Simulation summary

Formula & Symmetry & Functional & Degree of cancellation of the positive thermal expansivity contribution by negative-γ phonon modes at room temperature (r2SCAN meta-GGA) [%] & Direction-averaged CLTE at room temperature (full QHA with r2SCAN) [×10⁻⁶ K⁻¹] \\
\hline
Y$_{2}$WO$_{6}$ & P2/c, monoclinic & DFT-r2SCAN & 0.00 & 7.6 \\